Calculations on PrCoAl4 (Pmma) with r2SCAN + spin-orbit coupling (remark: The undoped crystal's own electrons and holes change the coefficient by 10 μV/K or more up to 10²¹ per cm³ at 300 K, up to 10²¹ at 600 K and up to 10²¹ at 900 K, and the second set's often at heavier doping and lower temperature too. Those values, of which some even have their sign reversed, hang on the overlap, and on giving electrons and holes the same relaxation time. In the DFT code and without spin-orbit coupling, HSE06 gives these bands no gap) yield a undoped Seebeck coefficient with scattering by density of states (300 K) of 32 μV/K, a undoped Seebeck coefficient with scattering by density of states (600 K) of 53 μV/K and a undoped Seebeck coefficient with scattering by density of states (900 K) of 64 μV/K.